Calculated properties

1. tetragonal Cd5S2SeTe2 in I-4m2: DFT-LDA cell volume 550.9 Å³, number of atoms in the cell 20
2. tetragonal Cs2LiCuCl6 in I4/mmm: r²SCAN+rVV10 cell volume 522.8 Å³, number of formula units Z 2, volume per atom 26.14 Å³
3. Zr16O7N17 in P1: r²SCAN cell volume (Z = 1) 522.4 Å³, volume per atom 13.06 Å³
4. orthorhombic CaPdSn in Pnma: r²SCAN cell volume 271.9 Å³, number of formula units Z 4